First-principles data

Compound; Symmetry; Case; Theory; Remark; Result; experiment
glassy Hf-Y-Al-O (cation ratio Hf:Y:Al = 76:16:8); -; -; r2SCAN with HSE06's shift; a learned potential made the glass; "calculated Tauc band gap 5.593 eV; refractive index n at λ = 633 nm 2.049"; -
YZnGe; P63/mmc; Ga substituting for Zn, 1 in 12; HSE06; -; density of states within about 0.4 eV of the Fermi energy 0.206 states/eV per atom; -
BaAg2GeSe2S2; C2; -; r2SCAN+rVV10; -; "average on-site force constant of Ag 52 N/m; average on-site force constant of Ba 61 N/m; average on-site force constant of Ge 238 N/m; average on-site force constant of Se 113 N/m; average on-site force constant of S 119 N/m"; -
BaxSr1−xCu2O2 (x = 0.625); I41/amd; randomly substituted solid solution; r2SCAN; -; formation enthalpy -1.50 eV per atom; -
TaMn12; Fmm2; -; r2SCAN; -; volume per atom 13.8 Å³/atom; -
Ca3As4; Fdd2; (130) surface, ending in 2 As over 3 Ca, from the bulk band edges; r2SCAN+rVV10; -; surface electron affinity (EA) 3.52 eV; -
Mg2CoV2O8; Cmce; at a temperature of 300 K; r2SCAN+U; -; "κL ∥ a (within one 100 nm grain) 5.8 W m-1 K-1; phonon thermal conductivity in the b direction inside one 100 nm grain 4.3 W m-1 K-1; intragrain lattice thermal conductivity along c for a grain size of 100 nm 5.2 W m-1 K-1"; -
Sm(NO3)3·6H2O; P-1; -; r2SCAN+rVV10; 4f levels left out; "hull distance 0.0 meV/atom; crystal density 2.52 g/cc"; density = 2.375 g/cm³
LaPd4P2; P42/mnm; -; r2SCAN; -; bulk modulus 144 GPa; -
Ba7Sr2Al6O18; Pnnm; -; r2SCAN; -; "crystal density 4.80 g/cc; signed distance to the hull of all other phases (positive above) -10 meV/atom; cohesive energy of the solid 5.92 eV per atom"; -
Li4Tm3ScSe8; R-3m; -; r2SCAN; -; "DOS effective mass md* of the conduction band 0.88 m0; effective conduction band density of states (300 K) 2.1e+19 per cm³; energy separation between the two lowest conduction bands 0.02 eV; hole effective mass 0.78 m0; DOS effective mass m*_DOS (holes) 2.6 m0; 300 K effective density of valence-band states NV 1.1e+20 per cm³"; -
C12H14Br2N2Zn; C2/c; -; r2SCAN+rVV10; -; "nitrogen electric field gradient (Vzz) -5.10 ×10²¹ V/m²; EFG asymmetry (N) 0.47; magnitude of the N quadrupole coupling constant 2.52 MHz; max. NQR freq. (N) 2.19 MHz; zinc electric field gradient (Vzz) -2.59 ×10²¹ V/m²; EFG asymmetry (Zn) 0.57"; -
CoTa2Se6; P-1; -; r2SCAN+rVV10; -; "Co magnetic moment 1.18 μ_B; Ta magnetic moment -0.09 μ_B"; -
Mg2HgTe3; Cc; H_i; DD-RSH-CAM; -; "(1+/1-) level relative to the valence band maximum 1.51 eV; (1+/1-) level's depth below the conduction band minimum 1.05 eV"; -
Rh5Ag; Cmmm; -; PBEsol; -; "density of states within about 0.2 eV of the Fermi energy 1.712 states/eV per atom; Voigt–Reuss–Hill shear modulus 116.0 GPa; Hill Young's modulus EH 301.5 GPa; Poisson's ratio from the Hill-averaged bulk and shear moduli 0.300; longitudinal acoustic velocity (polycrystalline average) 5.745 km/s; transverse elastic wave velocity in the polycrystal 3.071 km/s"; -
Y4ZnGa3 (010); Imm2; 4.3 Å thick layer; PBEsol; -; density of states within about 0.2 eV of the Fermi energy 1.023 states/eV per atom; -